We ran DFT (LDA) on orthorhombic Be4Si2O7(OH)2 [#36] and found that its elastic constant C33 is 231 GPa, its elastic constant C44 is 94.2 GPa and its elastic constant C66 is 62.6 GPa.